Computed values

- AlTe2Y (space group Pm): r2SCAN+rVV10 isochoric heat capacity (50 K) 38.8 J/(mol K), isochoric heat capacity (100 K) 71.6 J/(mol K), isochoric heat capacity (200 K) 90.4 J/(mol K), isochoric heat capacity (298 K) 95.2 J/(mol K), isochoric heat capacity (600 K) 98.8 J/(mol K), isochoric heat capacity (1000 K) 99.2 J/(mol K)
- Sc4SeS2 (space group R-3m): r²SCAN isochoric heat capacity (50 K) 31.5 J/(mol K), isochoric heat capacity (100 K) 89.6 J/(mol K), isochoric heat capacity (200 K) 142.1 J/(mol K), isochoric heat capacity (298 K) 158.2 J/(mol K), isochoric heat capacity (600 K) 170.1 J/(mol K), isochoric heat capacity (1000 K) 172.9 J/(mol K)
- GaNbO6Sr2 (space group C2/m): r²SCAN isochoric heat capacity (50 K) 35 J/(mol K), isochoric heat capacity (100 K) 93 J/(mol K), isochoric heat capacity (200 K) 165 J/(mol K), isochoric heat capacity (298 K) 200 J/(mol K), isochoric heat capacity (600 K) 234 J/(mol K), isochoric heat capacity (1000 K) 244 J/(mol K)
- La2GaAlO6 (space group C2/m): r²SCAN isochoric heat capacity (50 K) 29 J/(mol K), isochoric heat capacity (100 K) 80 J/(mol K), isochoric heat capacity (200 K) 155 J/(mol K), isochoric heat capacity (298 K) 194 J/(mol K), isochoric heat capacity (600 K) 233 J/(mol K), isochoric heat capacity (1000 K) 243 J/(mol K)
- BeF6LuRb (space group P21/m): r²SCAN isochoric heat capacity (50 K) 43.2 J/(mol K), isochoric heat capacity (100 K) 95.4 J/(mol K), isochoric heat capacity (200 K) 154.8 J/(mol K), isochoric heat capacity (298 K) 181.8 J/(mol K), isochoric heat capacity (600 K) 210.6 J/(mol K), isochoric heat capacity (1000 K) 218.7 J/(mol K)
- CoSeO4·H2O (space group C2/c): r2SCAN+U isochoric heat capacity (50 K) 23.4 J/(mol K), isochoric heat capacity (100 K) 60.3 J/(mol K), isochoric heat capacity (200 K) 109.8 J/(mol K), isochoric heat capacity (298 K) 139.5 J/(mol K), isochoric heat capacity (600 K) 180.9 J/(mol K), isochoric heat capacity (1000 K) 199.8 J/(mol K)
- CoGeLa2O6 (space group P21/c): r2SCAN+U isochoric heat capacity (50 K) 33 J/(mol K), isochoric heat capacity (100 K) 88 J/(mol K), isochoric heat capacity (200 K) 164 J/(mol K), isochoric heat capacity (298 K) 200 J/(mol K), isochoric heat capacity (600 K) 235 J/(mol K), isochoric heat capacity (1000 K) 244 J/(mol K)
- Ni3O4 (space group Cmmm): r2SCAN+U isochoric heat capacity (50 K) 9.1 J/(mol K), isochoric heat capacity (100 K) 38.5 J/(mol K), isochoric heat capacity (200 K) 94.5 J/(mol K), isochoric heat capacity (298 K) 127.4 J/(mol K), isochoric heat capacity (600 K) 160.3 J/(mol K), isochoric heat capacity (1000 K) 169.4 J/(mol K)